[r2SCAN+D4] BPH3F5 [P-1]: cell volume V = 215.0 Å³, number of formula units Z = 2, volume per atom = 10.75 Å³
[PBE] Ga2Cu [Fm-3m]: unit-cell volume (Z = 4) = 199.9 Å³
[LDA] Al2GaNb3N8 [Pm]: volume of the conventional unit cell (14 atoms) = 192.8 Å³, volume per atom = 13.77 Å³
[r2SCAN+U+rVV10] sodium manganese fluoride (NaMnF4) [P2_1/c]: unit-cell volume (12 atoms) = 151.4 Å³
[HSE06] ecandrewsite (O3TiZn): unit cell volume (hexagonal axes, 30 atoms) = 309.3 Å³
[PBEsol] orthorhombic NiGe [Pnma]: unit cell volume = 104.9 Å³, number of formula units Z = 4
[r2SCAN+rVV10] scandium titanium tin oxide (Sc2TiSnO6) [P-3c1]: cell volume V (Z = 4) = 545.6 Å³, volume per atom = 13.64 Å³
[PET-OMAD-S (machine-learned potential)] magnesium copper silicide (Mg2CuSi2) [P4/mbm]: volume of the unit cell (Z = 2) = 162.4 Å³
[r2SCAN+rVV10] gallium aluminum selenide (GaAlSe2) [P-6m2]: cell volume V = 198.1 Å³, number of formula units Z = 2, volume per atom = 24.76 Å³
[TM] AsO6PtTl [P312]: cell volume (9 atoms) = 106.5 Å³
[LDA] ordered Hf0.5Ti0.5Ni4 [P4/m]: volume of the conventional unit cell = 111.8 Å³, number of atoms in the cell = 10
[optPBE-vdW] Y3RhPd2Ga3 [P-62m]: volume of the conventional unit cell = 178.6 Å³, number of atoms in the cell = 9
[PBE] V5CN4 [Amm2]: unit cell volume = 174.4 Å³, number of formula units Z = 2, volume per atom = 8.720 Å³
[PBE] lithium iodide (LiI) [P6_3mc]: volume of the unit cell (Z = 2) = 134.2 Å³
[PBEsol] KNi2In9 intermetallic [P6/mmm]: cell volume = 281.0 Å³, number of atoms in the cell = 12
[vdW-DF3-opt1] bismuth aluminum oxide (Bi3AlO) [Pm-3m]: cell volume (Z = 1) = 120.3 Å³
[HSE06] cobalt germanide (CoGe2) [P4_2/mnm]: conventional cell volume = 97.46 Å³, number of atoms in the cell = 6
[HSE06] Fe2Rh6AlGa3 intermetallic [I4mm]: unit cell volume = 322.3 Å³, number of formula units Z = 2
[r2SCAN] calcium titanium oxide (CaTiO3) [R3c]: unit-cell volume (hexagonal axes, Z = 6) = 340.2 Å³, volume per atom = 11.34 Å³
[r2SCAN+rVV10] cesium antimonide (CsSb2) [C2/m]: unit cell volume (Z = 4) = 477.0 Å³, volume per atom = 39.75 Å³
[HSE06+D3] ordered Sn0.25Si0.75AsS [P1]: unit cell volume (12 atoms) = 302.3 Å³
[MACE-MPA-0 (machine-learned potential)] GeSnO4 [P-421m]: cell volume V = 133.3 Å³, number of atoms in the cell = 12, volume per atom = 11.11 Å³
[PET-OMAD-S (machine-learned potential)] chalcopyrite CuGaTe2: cell volume (16 atoms) = 430.8 Å³
[MS1] N2OSi2 [Cmc2_1]: unit-cell volume (Z = 4) = 239.3 Å³